{"formula": "trigonal AuPd₂In", "sg": "P3̄m1", "xc": "r²SCAN", "remark": "doubtful", "average band velocity magnitude at EF [10⁵ m/s]": 7.177}